Computed values

InBiTeS₂ [P2₁/m] by r2SCAN+rVV10 → quadrupole coupling size (In) 251 MHz, highest NQR line (In) 41.6 MHz, field gradient Vzz (Te) 25.8 ×10²¹ V/m², field gradient's asymmetry (Te) 0.91
CrMn2Fe [P4/mmm] by DFT (r2SCAN) → quadrupole coupling size (Mn) 22.8 MHz, highest NQR line (Mn) 6.12 MHz, field gradient Vzz (Fe) 0.15 ×10²¹ V/m², field gradient's asymmetry (Fe) 0.00
HgLiCsCl₄ [P2₁/m] by r2SCAN+rVV10 → quadrupole coupling size (Li) 0.051 MHz, highest NQR line (Li) 0.026 MHz
C₁₈H₁₀Br₂N₂O₂S [C2/c] by r2SCAN+rVV10 → quadrupole coupling size (N) 5.00 MHz, highest NQR line (N) 4.22 MHz, field gradient Vzz (S) 0.82 ×10²¹ V/m², field gradient's asymmetry (S) 0.48, quadrupole coupling size (S) 1.37 MHz, highest NQR line (S) 0.712 MHz
Rb2CoPd2S4 [Fmmm] by r2SCAN+rVV10 → quadrupole coupling size (Co) 128 MHz, highest NQR line (Co) 26.6 MHz, field gradient Vzz (S) -4.20 ×10²¹ V/m², field gradient's asymmetry (S) 0.99, quadrupole coupling size (S) 7.05 MHz, highest NQR line (S) 4.06 MHz
Ca₂RbCs₂F₇ [I4/mmm] by DFT (r2SCAN) → quadrupole coupling size (Rb) 1.16 MHz, highest NQR line (Rb) 0.582 MHz, field gradient Vzz (Ca) -0.34 ×10²¹ V/m², field gradient's asymmetry (Ca) 0.00, quadrupole coupling size (Ca) 0.338 MHz, highest NQR line (Ca) 0.072 MHz
Gd(OH)S [P21/m] by DFT (r2SCAN) → quadrupole coupling size (O) 6.92 MHz, highest NQR line (O) 2.08 MHz, field gradient Vzz (H) 4.15 ×10²¹ V/m², field gradient's asymmetry (H) 0.01, quadrupole coupling size (H) 0.287 MHz, highest NQR line (H) 0.216 MHz
Cs2Rb3SrBr6 [C2/m] by r2SCAN+rVV10 → quadrupole coupling size (Sr) 6.88 MHz, highest NQR line (Sr) 1.15 MHz
MoCsF₆ [Immm] by r2SCAN+U → quadrupole coupling size (Mo) 9.30 MHz, highest NQR line (Mo) 2.79 MHz
CrLaSbO₆ [Cc] by r2SCAN+U → quadrupole coupling size (Cr) 31.7 MHz, highest NQR line (Cr) 15.9 MHz, field gradient Vzz (Sb) 8.30 ×10²¹ V/m², field gradient's asymmetry (Sb) 0.33, quadrupole coupling size (Sb) 109 MHz, highest NQR line (Sb) 32.1 MHz
CsMoO₆P [Fddd] by DFT (r2SCAN) → quadrupole coupling size (Mo) 4.17 MHz, highest NQR line (Mo) 1.16 MHz, field gradient Vzz (P) 2.46 ×10²¹ V/m², field gradient's asymmetry (P) 0.88
LiKB₂Br₈ [R3̄] by r2SCAN+rVV10 → quadrupole coupling size (Li) 0.0095 MHz, highest NQR line (Li) 0.0047 MHz, field gradient Vzz (B) -0.159 ×10²¹ V/m², field gradient's asymmetry (B) 0.00, quadrupole coupling size (B) 0.156 MHz, highest NQR line (B) 0.078 MHz
Ga₂PtBa [Cmcm] by DFT (r2SCAN) → quadrupole coupling size (Ga) 28.4 MHz, highest NQR line (Ga) 14.2 MHz
Cu₃NiLa₂Si₄ [P4̄m2] by DFT (r2SCAN) → quadrupole coupling size (Ni) 3.13 MHz, highest NQR line (Ni) 1.56 MHz
InScAc₂S₆ [P2₁/c] by DFT (r2SCAN) → quadrupole coupling size (In) 96.1 MHz, highest NQR line (In) 15.9 MHz, field gradient Vzz (Ac) -15.2 ×10²¹ V/m², field gradient's asymmetry (Ac) 0.18
NaLa2RhO6 [P21/c] by DFT (r2SCAN) → quadrupole coupling size (La) 53.5 MHz, highest NQR line (La) 11.4 MHz, field gradient Vzz (Rh) 14.8 ×10²¹ V/m², field gradient's asymmetry (Rh) 0.14
ZnNi₁₄Ti [P4/mmm] by DFT (r2SCAN) → quadrupole coupling size (Zn) 0.600 MHz, highest NQR line (Zn) 0.180 MHz
InZnPd₂ [P4/mmm] by DFT (r2SCAN) → quadrupole coupling size (Zn) 0.462 MHz, highest NQR line (Zn) 0.139 MHz, field gradient Vzz (In) -4.17 ×10²¹ V/m², field gradient's asymmetry (In) 0.00, quadrupole coupling size (In) 77.8 MHz, highest NQR line (In) 13.0 MHz
CsMoSbO6 [Ima2] by DFT (r2SCAN) → quadrupole coupling size (Mo) 7.26 MHz, highest NQR line (Mo) 2.15 MHz, field gradient Vzz (Sb) -6.51 ×10²¹ V/m², field gradient's asymmetry (Sb) 0.32, quadrupole coupling size (Sb) 85.5 MHz, highest NQR line (Sb) 25.2 MHz
InGa2AlS6 [C2/c] by DFT (r2SCAN) → quadrupole coupling size (Ga) 10.4 MHz, highest NQR line (Ga) 5.96 MHz, field gradient Vzz (Al) -0.63 ×10²¹ V/m², field gradient's asymmetry (Al) 0.82, quadrupole coupling size (Al) 2.22 MHz, highest NQR line (Al) 0.605 MHz
PdCu₂K₂Cl₆ [C2/m] by r2SCAN+rVV10 → quadrupole coupling size (Cu) 55.3 MHz, highest NQR line (Cu) 27.9 MHz
Sc₁₀Ge₃Bi₃ [P6̄2m] by DFT (r2SCAN) → quadrupole coupling size (Bi) 263 MHz, highest NQR line (Bi) 43.8 MHz
Al₂Co₂Y₅ [Pbam] by DFT (r2SCAN) → quadrupole coupling size (Al) 4.06 MHz, highest NQR line (Al) 1.18 MHz
Hf2RuB2 [P4/mbm] by DFT (r2SCAN) → quadrupole coupling size (Ru) 109 MHz, highest NQR line (Ru) 32.7 MHz, field gradient Vzz (B) -0.29 ×10²¹ V/m², field gradient's asymmetry (B) 0.58, quadrupole coupling size (B) 0.281 MHz, highest NQR line (B) 0.148 MHz